{"compound": "K₂AgEuCl₆", "space_group": "R3̄m, #166", "method": "r2SCAN+rVV10", "Ag 4d PDOS at EF (states/eV/Ag atom)": 0.56, "Eu 5d PDOS at EF (states/eV/Eu atom)": 0.015, "Eu 4f PDOS at EF (states/eV/Eu atom)": 1.88, "Cl 3p PDOS at EF (states/eV/Cl atom)": 0.14}